[r2SCAN with HSE06 band edges] cesium hexafluorohafnate (space group P-3m1, #164), H interstitial: trap level Et − Ev (+1/-1) = 6.26 eV, trap depth Ec − Et (+1/-1) = 3.31 eV
[r2SCAN with HSE06 band edges] ferroelectric lithium tantalate (space group R3c, #161), Cl interstitial: trap level Et − Ev (+2/+1) = 2.10 eV, trap depth Ec − Et (+2/+1) = 3.29 eV, trap level Et − Ev (+1/-1) = 2.59 eV, trap depth Ec − Et (+1/-1) = 2.80 eV
[r2SCAN with HSE06 band edges] Sr2InTaO6 (strontium indium tantalum oxide) (space group I4/m, #87), Ta-site Ti (remark: further charges may be stable; The perfect crystal gains by a distortion that a defect or a carrier set off in another calculation, so it is probably unstable at 0 K, and these numbers are for the undistorted form): trap level Et − Ev (0/-1) = 1.19 eV, trap depth Ec − Et (0/-1) = 4.71 eV, trap level Et − Ev (-1/-2) = 5.42 eV, trap depth Ec − Et (-1/-2) = 0.48 eV
[HSE06 hybrid DFT] B3 magnesium selenide, Mg monovacancy: trap level Et − Ev (0/-1) = 1.36 eV, trap depth Ec − Et (0/-1) = 2.30 eV, trap level Et − Ev (-1/-2) = 1.72 eV, trap depth Ec − Et (-1/-2) = 1.95 eV
[r2SCAN+rVV10 with HSE06 band edges] CaTe2 (calcium telluride) (space group Pa-3, #205), Te-site F: trap level Et − Ev (+1/-1) = 0.56 eV, trap depth Ec − Et (+1/-1) = 2.03 eV
[PBE0] bixbyite indium oxide (space group Ia-3, #206), pair made of In-site Zn and an In monovacancy (remark: the host may rearrange around Zn_In–v_In(+1); the host may rearrange around Zn_In–v_In(0)): trap level Et − Ev (+1/0) = 1.15 eV
[HSE06 hybrid DFT] ordered In0.25Ga0.75N (space group P-43m, #215), Ga-site Si (remark: further charges may be stable): trap level Et − Ev (+1/0) = 2.13 eV, trap depth Ec − Et (+1/0) = 0.02 eV
[DD-RSH-CAM] Zn4TeSe3 (space group P-43m), interstitial H: trap level Et − Ev (+1/-1) = 1.54 eV, trap depth Ec − Et (+1/-1) = 1.07 eV
[DD-RSH-CAM] GaAl2N3 (gallium aluminum nitride) (space group Cc, #9), Al-site Si, site 4a: 0.5 0.08 0.5: trap level Et − Ev (+1/0) = 5.27 eV, trap depth Ec − Et (+1/0) = 0.07 eV
[DD-RSH-CAM] ThCa2Si8O20 (space group I422, #97), O monovacancy, on the crystallographic 16k site with (x, y, z) = (0.05, 0.25, 0.37) (remark: further charges may be stable): trap level Et − Ev (+2/0) = 4.72 eV, trap depth Ec − Et (+2/0) = 4.65 eV
[r2SCAN+rVV10 with HSE06 band edges] ScInTe3 (scandium indium telluride) (space group Cmc21, #36), In antisite on the Te site, site 4a: 0 0.06 0.75 (remark: further charges may be stable): trap level Et − Ev (+3/+1) = 0.01 eV, trap depth Ec − Et (+3/+1) = 1.15 eV, trap level Et − Ev (+1/-1) = 0.70 eV, trap depth Ec − Et (+1/-1) = 0.46 eV
[r2SCAN with HSE06 band edges] YNa2KSi6O15 (space group Imma, #74), K monovacancy (remark: further charges may be stable): trap level Et − Ev (0/-1) = 1.82 eV, trap depth Ec − Et (0/-1) = 4.88 eV
[HSE06 hybrid DFT] AgCd2AlS4 (space group I-42m), Cd on Ag's site: trap level Et − Ev (+1/0) = 2.43 eV, trap depth Ec − Et (+1/0) = 0.04 eV
[r2SCAN with HSE06 band edges] Ca2LaNbO6 (calcium lanthanum niobium oxide) (space group Pc, #7), La-site Mg: trap level Et − Ev (0/-1) = 1.10 eV, trap depth Ec − Et (0/-1) = 4.00 eV
[HSE06 hybrid DFT] AgIn2SbTe2 (space group Cmc21), Ag vacancy: trap level Et − Ev (0/-1) = 0.07 eV, trap depth Ec − Et (0/-1) = 0.40 eV
[r2SCAN meta-GGA] non-crystalline Sr20Ti20O60, Ti-site In, average over sites (remark: the same calculation in HSE06 failed its lab check; a learned potential made the glass): trap level Et − Ev (0/-1) = 0.29 eV, trap level Et − Ev (-1/-2) = 3.63 eV, trap level Et − Ev (-2/-3) = 2.99 eV, trap level Et − Ev (-1/-3) = 3.31 eV
[r2SCAN meta-GGA] alpha-quartz GeO2 (space group P3121), P on Ge's site next to a vacancy of Ge (remark: the host may rearrange around P_Ge–v_Ge(+1); the host may rearrange around P_Ge–v_Ge(0); P_Ge–v_Ge can rearrange into a lower defect): trap level Et − Ev (+1/0) = 2.04 eV
[DD-RSH-CAM] ordered Sn0.5Ge0.5O2 (space group Cmmm, #65), H interstitial: trap level Et − Ev (+1/0) = 4.25 eV, trap depth Ec − Et (+1/0) = 0.02 eV
[r2SCAN+rVV10 with HSE06 band edges] Tl3Cu3Ta2S8 (thallium copper tantalum sulfide) (space group C2, #5), Ta monovacancy (remark: further charges may be stable): trap level Et − Ev (-3/-5) = 2.09 eV, trap depth Ec − Et (-3/-5) = 0.53 eV
[PBE0] wurtzite beryllium oxide, pair made of Be-site B and a Be monovacancy (remark: some electrons of B_Be–v_Be(-5) may be the host's own; B_Be–v_Be(-5) may not be converged): trap level Et − Ev (-3/-5) = 9.67 eV
[HSE06 hybrid DFT] ferroelectric lithium niobate (space group R3c, #161), Li-site Al (remark: further charges may be stable): trap level Et − Ev (+2/+1) = 4.38 eV, trap depth Ec − Et (+2/+1) = 0.75 eV
[DD-RSH-CAM] MgAl2Se4 (space group R-3m), Al on Se's site (remark: further charges may be stable): trap level Et − Ev (-1/-2) = 2.68 eV, trap depth Ec − Et (-1/-2) = 0.01 eV
[DD-RSH-CAM] epsilon-bismuth oxide, O interstitial: trap level Et − Ev (+2/+1) = 0.88 eV, trap depth Ec − Et (+2/+1) = 3.07 eV, trap level Et − Ev (-1/-2) = 2.07 eV, trap depth Ec − Et (-1/-2) = 1.87 eV
[r2SCAN meta-GGA] alpha-Al2O3 (space group R-3c), C on O's site next to interstitial Cu (remark: the host may rearrange around C_O–Cu_i(-3); a level of C_O–Cu_i may be missing): trap level Et − Ev (-1/-3) = 7.14 eV